First-principles data

When monoclinic V<sub>2</sub>MoS<sub>6</sub> (C2/m, #12) is calculated with r2SCAN+rVV10, the density is 4.16 g/cm³, the energy above competing phases is 109 meV/atom, the cohesive energy is 4.74 eV/atom and the states at Fermi level is 0.38 per eV per atom.

When amorphous As32Sb16Se52 is calculated with a learned potential, the density is 4.604 g/cm³, the number density is 32.805 atoms/nm³ and the mean coordination is 2.526.

When tetragonal BaMgPb (P4/nmm, #129) is calculated with r2SCAN, the density is 5.99 g/cm³, the energy above competing phases is -88 meV/atom, the cohesive energy is 2.83 eV/atom and the states at Fermi level is 0.08 per eV per atom.

When monoclinic SnHgTeSe (Cm, #8) is calculated with r2SCAN, the density is 6.590 g/cm³, the mean distance to the nearest neighbour is 2.795 Å, the lattice constant a is 16.15 Å, the lattice constant b is 4.619 Å, the lattice constant c is 7.115 Å and the β of the conventional cell is 92.87 °.

We ran r2SCAN on cubic Hf<sub>10</sub>Nb<sub>6</sub>C<sub>15</sub> (Im-3m, #229) and found that its density is 10.95 g/cm³, its energy above competing phases is 22 meV/atom, its cohesive energy is 7.91 eV/atom and its states at Fermi level is 0.21 per eV per atom.

We ran r2SCAN+rVV10 on glassy HfO<sub>2</sub>-Nb<sub>2</sub>O<sub>5</sub>-ZrO<sub>2</sub>-GeO<sub>2</sub> (14.9 mol% Nb<sub>2</sub>O<sub>5</sub>, 9.2 mol% ZrO<sub>2</sub> and 6.9 mol% GeO<sub>2</sub>, balance HfO<sub>2</sub>) (remark: a learned potential made the glass) and found that its density is 7.367 g/cm³, its Young's modulus is 124.390 GPa, its mean coordination of the cations is 6.216, its mean bond length is 2.068 Å and its formation energy is -3.359 eV/atom.

When rhombohedral HfAl<sub>4</sub>C<sub>4</sub> (R-3m, #166) is calculated with r2SCAN, the density is 5.27 g/cm³ and the cohesive energy is 6.08 eV/atom.

When monoclinic HfWSiGe (P2<sub>1</sub>/m, #11) is calculated with r2SCAN, the density is 11.90 g/cm³, the mean distance to the nearest neighbour is 2.578 Å, the lattice constant a is 4.973 Å, the lattice constant b is 4.150 Å, the lattice constant c is 6.604 Å and the β of the conventional cell is 108.5 °.